DFT results

monoclinic SrTaH<sub>7</sub> (No. 11) by PET-OMat-S (machine-learned potential) => volume of the unit cell 178.0 Å³, number of formula units Z 2
orthorhombic NpCoB<sub>4</sub> (No. 55) by r2SCAN => conventional cell volume 230.6 Å³, number of atoms in the cell 24
rhombohedral PdAu (No. 166) by EAM (force field) => cell volume V (hexagonal axes) 95.06 Å³, number of atoms in the cell 6
cubic TiGeO<sub>4</sub> (No. 216) by MACE-MPA-0 (machine-learned potential) => unit cell volume 554.7 Å³, number of atoms in the cell 24, volume per atom 23.11 Å³
orthorhombic Ba<sub>3</sub>CrN<sub>4</sub> (No. 62) by r2SCAN => unit cell volume 585.3 Å³, number of atoms in the cell 32, volume per atom 18.29 Å³
monoclinic BaZnGa (No. 12) by r2SCAN => volume of the unit cell 326.0 Å³, number of atoms in the cell 12
rhombohedral Li<sub>2</sub>TaNbO<sub>6</sub> (No. 146) by SevenNet-0 (machine-learned potential) => cell volume (hexagonal axes) 329.7 Å³, number of formula units Z 3, volume per atom 10.99 Å³
Ba2Zn2GePb (Amm2) by HISS => conventional cell volume (Z = 2) 364.5 Å³
rhombohedral LaSc<sub>2</sub>Mg<sub>9</sub> (No. 166) by r2SCAN => cell volume V (hexagonal axes, 36 atoms) 891.0 Å³
trigonal NbWAl<sub>10</sub> (No. 149) by PET-OMat-S (machine-learned potential) => cell volume V 190.0 Å³, number of formula units Z 1, volume per atom 15.84 Å³
monoclinic Fe<sub>4</sub>GaAl<sub>3</sub> (No. 10) by revTPSS => volume of the conventional unit cell 93.52 Å³, number of formula units Z 1
simple cubic bismuth (No. 221) by r2SCAN+D3(BJ) => volume of the conventional unit cell (1 atom) 33.87 Å³
orthorhombic K<sub>2</sub>AgNbS<sub>4</sub> (No. 70) by SevenNet-l3i5 (machine-learned potential) => cell volume V (64 atoms) 1868 Å³
cubic barium fluoride by WC => unit cell volume (Z = 4) 233.7 Å³
Ru6WNbSi4 (I4/mmm) by HSE06 => conventional cell volume (24 atoms) 313.8 Å³, volume per atom 13.08 Å³
Al2BiY3O9 (P21/c) by r2SCAN => volume of the unit cell (Z = 4) 838.2 Å³, volume per atom 13.97 Å³